First-principles data

According to hybrid DFT (HSE06), a Pd dopant on an Au site (PdAu) in Ga2AuPt (space group P-3m1) (1 out of 9) has a near-Fermi-level density of states (DOS, window half-width ≈ 0.4 eV) of 0.297 states/eV per atom.
At the SOGGA level, Al2In2NAs3 (space group Amm2) shows a near-Fermi-level density of states (DOS, window half-width ≈ 0.4 eV) of 0.177 states/eV per atom.
At the WC level, a neutral missing Zr atom (VZr) (site 1 of 5) in Al3Zr12Hf (space group P4/mmm) (32 atoms per supercell) shows a near-Fermi-level density of states (DOS, window half-width ≈ 0.4 eV) of 1.092 states/eV per atom.
According to hybrid DFT (HSE06), Ni4Ti7La (space group I-4m2) (middle dopant pair) has a near-Fermi-level density of states (DOS, window half-width ≈ 0.4 eV) of 0.897 states/eV per atom.
According to DFT (r2SCAN), Fe3RuTi4 (space group P4/mmm) has a near-Fermi-level density of states (DOS, window half-width ≈ 0.4 eV) of 0.336 states/eV per atom.
According to MS2, neutral antisite Ca on the Pt sublattice (CaPt) in Pd2Pt2Ca2P3 (space group I-4m2) (36 atoms per supercell) has a near-Fermi-level density of states (DOS, window half-width ≈ 0.4 eV) of 0.348 states/eV per atom.
According to optPBE-vdW, a neutral Zn interstitial in Ba3Zn4Si4 (space group Immm) (33-atom cell) has a near-Fermi-level density of states (DOS, window half-width ≈ 0.4 eV) of 0.315 states/eV per atom.
At the mTASK level, a neutral missing Al atom (VAl) (site 2 of 3) in Al3Ru4Mo (space group P4/mmm) (32 atoms per supercell) shows a near-Fermi-level density of states (DOS, window half-width ≈ 0.4 eV) of 0.481 states/eV per atom.
According to BEEF-vdW, Ga (space group R-3m) (-2.25% biaxial strain in the (0001) plane, other dimensions held) has a near-Fermi-level density of states (DOS, window half-width ≈ 0.4 eV) of 0.306 states/eV per atom and a direction-averaged in-plane stress σ_ip (positive for tension) of -2.204 GPa.
At the hybrid DFT (HSE06) level, an In dopant on a Sc site (InSc) (8-fold site) in Sc5Sb3S (space group P63/mcm) (x_In = 3.33%) shows a near-Fermi-level density of states (DOS, window half-width ≈ 0.4 eV) of 0.513 states/eV per atom.
At the DFT (PBEsol) level, Al2In4N5As (space group Cm) shows a near-Fermi-level density of states (DOS, window half-width ≈ 0.4 eV) of 0.076 states/eV per atom.
According to DFT (r2SCAN), InCd2Pd9 (space group P-3m1) has a near-Fermi-level density of states (DOS, window half-width ≈ 0.4 eV) of 0.799 states/eV per atom, a maximum phonon frequency at Γ (simulation cell) of 197.6 cm⁻¹ and an alloy formation enthalpy from the Pm-3m parent compounds Pd3In and Pd3Cd of 0.901 meV/atom.